Calculated properties

BaCa4O5 (space group C2/m) was studied in rigid-ion Morse (force field), where its B<sub>0</sub> equals 97 GPa.

Sc3Sb2Se (space group Immm) was studied in DFT-r2SCAN, where its B<sub>0</sub> equals 74 GPa.

Within DFT-PBEsol, NaLiZnSe2 (space group P3m1) is found to have a B<sub>0</sub> of 36 GPa.

intermetallic LuPdCuSn (space group F-43m, no. 216) was studied in DFT-HSE06, where its B<sub>0</sub> equals 109 GPa.

Within PET-OMat-S (machine-learned potential), intermetallic TaMoPd<sub>10</sub> (space group C2/m, no. 12) is found to have a B<sub>0</sub> of 176 GPa.

Within PET-OMat-S (machine-learned potential), the titanium palladium silicide TiPdSi<sub>2</sub> (space group Pmmm, no. 47) is found to have a B<sub>0</sub> of 142 GPa.

Within DFT-r2SCAN, the barium cobalt arsenide Ba<sub>2</sub>CoAs<sub>2</sub> (space group Ibam, no. 72) is found to have a B<sub>0</sub> of 40 GPa.

Within r²SCAN+rVV10, C<sub>12</sub>H<sub>16</sub>K<sub>2</sub>N<sub>12</sub>O<sub>16</sub>Zn (space group C2/m, no. 12) is found to have a B<sub>0</sub> of 33 GPa.